Computed values

barium indium niobate (Ba2InNbO6) in Fm-3m, #225 | PBEsol, on the structure from r2SCANh, of the electrons alone, at long wavelengths | refractive index calculated with the PBEsol functional 2.229 | PBEsol birefringence 0.000